First-principles data

Crystal & Space group & Case & Method & Upper cut-off frequency enclosing 50% of the integrated spectral thermal conductivity κ(ω) for 100 nm grains [cm⁻¹] & Upper cut-off frequency enclosing 90% of the integrated spectral thermal conductivity κ(ω) for 100 nm grains [cm⁻¹] \\
\hline
Ba6PtS5 & C2/m & at 300 K & r²SCAN+rVV10 & 44 & 107 \\
La$_{2}$GaAlO$_{6}$ & C2/m & at 600 K & DFT (r2SCAN) & 123 & 512 \\